V2O3(SeO3)2 in P2_1/c, monoclinic, interstitial O (O_i) by DD-RSH-CAM → ε(4+/3+) − Ev 0.09 eV, Ec − ε(4+/3+) 4.57 eV, ε(+/0) − Ev 1.29 eV, Ec − ε(+/0) 3.37 eV
Ca2(O2)F2 in C2/m, monoclinic by r2SCAN+rVV10 → mass density 3.22 g/cm³, E_hull (compound itself excluded from the hull) 7 meV atom⁻¹, cohesive energy 5.23 eV atom⁻¹
Au5Ga3 in P4/mmm, on the lattice of Au5Al3 by HSE → N(E) within ~0.2 eV of EF 0.241 states/eV per atom
Cu2InAlSeS3 in P1, electrons by HSE06 + spin-orbit coupling → thermopower S with 1e+18 carriers/cm³ at 600 K -380 uV/K, thermopower S with 1e+19 carriers/cm³ at 600 K -193 uV/K, thermopower S with 1e+20 carriers/cm³ at 600 K -63 uV/K
La2Pd2GeBi in P-6m2, hexagonal by r²SCAN → free-carrier plasma energy without interband screening 2.99 eV, unscreened plasma energy (minimum over polarisation directions) 1.40 eV, lowest bulk plasmon energy 11.82 eV, −ε1/ε2 at 633 nm 0.07, solar-weighted absorptance of an optically thick sample 50 %, fraction of daylight transmitted by a 10-nm-thick film 44 %
SbSiSe3 in R-3, rhombohedral, neutral vacant Sb site (Va_Sb), Sb-rich by r2SCAN+rVV10 → ΔEf 0.69 eV
Cs2NbIBr5 in I4mm by r2SCAN+rVV10 → volume 35.6 Å³/atom
In3PaF8 in Pm-3m by r²SCAN → mean atoms-in-molecules (AIM) charge on In 0.98 e, mean atoms-in-molecules (AIM) charge on Pa 3.25 e, mean atoms-in-molecules (AIM) charge on F -0.77 e
ordered Sr4As0.5P2.5 in I-4, tetragonal by r2SCAN+rVV10 → colour parameter L* 52, color coordinate a* 1, CIELAB b* -20, colour coordinate C* (CIELAB) 20
V4GaC2Sb in P-6m2, hexagonal, 121Sb Mössbauer spectroscopy by r²SCAN → δ(Sb) relative to InSb 0.13 mm/s, nuclear quadrupole coupling constant of antimony 10.95 mm/s, principal component of the electric field gradient at the antimony site -25.0 ×10²¹ V/m², electric field gradient asymmetry η at the antimony nucleus 0.00
Hf3Fe2Cu in P4/mmm, tetragonal, Ni-for-Fe substitution (Ni_Fe), 1 out of 8 by GGA-PBEsol → a 3.102 angstrom, unit cell dimension c 9.616 angstrom, average bond length at the dopant site (8 nearest neighbors) 2.702 angstrom, ΔV/V (per-atom volumes) 0.314 %
alpha-InCl in P2_13, cubic by revTPSS → calculated min. direct gap 2.05 eV
(001)-oriented Ni3Fe4(PO4)6 surface in P-1, triclinic, terminated by a half layer of O over FeO by r2SCAN+U → local magnetic moment of the topmost Fe atoms 3.78 μ_B, local magnetic moment of the topmost Ni atoms 1.70 μ_B
YNb2O6 in C2/m, monoclinic by r²SCAN → volume 13.6 Å³/atom
Sr6Y2Al4O15 in C2 by GW (G0W0 from r2SCAN) → calculated Eg 6.64 eV
ordered Ba3As1.5P0.5 in P2_1/c, monoclinic by r2SCAN+rVV10 → band gap pressure coefficient 6.2 meV/GPa, calculated slope of Eg versus the natural logarithm of volume -0.17 eV, calculated volume deformation potential of the minimum direct band gap -0.17 eV, bulk modulus of elasticity 26.6 GPa